{"formula": "orthorhombic FeO", "sg": "Immm, no. 71", "case": "start: HSE06", "xc": "G₀W₀@HSE06", "Eg (G0W0/HSE06) [eV]": 2.12, "spin-conserving Eg^dir (G0W0/HSE06) [eV]": 2.66, "energy separation between spin-up and spin-down conduction band minima from one-shot GW on HSE06 [eV]": 0.00, "valence band edge spin splitting (HSE06+G0W0) [eV]": 0.00}
{"formula": "tetragonal NaLiMnO2", "sg": "P-4m2, no. 115", "case": "start: HSE06", "xc": "G₀W₀@HSE06", "Eg (G0W0/HSE06) [eV]": 3.18, "spin-conserving Eg^dir (G0W0/HSE06) [eV]": 3.35, "energy separation between spin-up and spin-down conduction band minima from one-shot GW on HSE06 [eV]": 0.00, "valence band edge spin splitting (HSE06+G0W0) [eV]": 0.00}